Computed values

NbMoSe₄ (R3m, #160), superlattice with 1/1 periodicity
functional: PBEsol+DMFT
Sommerfeld coefficient γ: 7.626 mJ/(mol K²)

Nb2Fe (I4/mcm), (100) surface, 6.0 Å film
functional: PBEsol+DMFT
Sommerfeld coefficient γ: 23.661 mJ/(mol K²)

V₂GaB (P6₃/mmc, #194)
functional: PBEsol+DMFT
Sommerfeld coefficient γ: 3.796 mJ/(mol K²)

RuIr2Si2 (P-3m1)
functional: PBEsol+DMFT
Sommerfeld coefficient γ: 7.465 mJ/(mol K²)

TaMo₁₀ (C2/m, #12)
functional: PBEsol+DMFT
Sommerfeld coefficient γ: 15.53 mJ/(mol K²)

HfTa₂Nb₂ (P1̄, #2)
functional: PBEsol+DMFT
Sommerfeld coefficient γ: 20.455 mJ/(mol K²)

Ta4Nb3 (P6/mmm)
functional: PBEsol+DMFT
Sommerfeld coefficient γ: 18.151 mJ/(mol K²)

PdAu₄In (P1̄, #2)
functional: PBEsol+DMFT
Sommerfeld coefficient γ: 4.704 mJ/(mol K²)